[MACE-MPA-0 (machine-learned potential)] PbCdSe2 in No. 160: cell volume V (hexagonal axes) = 837.2 Å³, number of formula units Z = 6
[GGA-PBEsol] BaPd2As2 in P4/mmm: volume of the conventional unit cell = 106.2 Å³, number of formula units Z = 1, volume per atom = 21.24 Å³